Simulation summary

| Crystal | Symmetry | Method | Result |
|---|---|---|---|
| CaPb2SnTe4 | P2/m, #10 | optPBE-vdW | min. optical phonon freq. at Γ (imag. as negative) 16.77 cm^-1 |
| GaInSe3 | C2/m, #12 | r2SCAN+D3(BJ) | electron effective mass m* 0.15 m_e |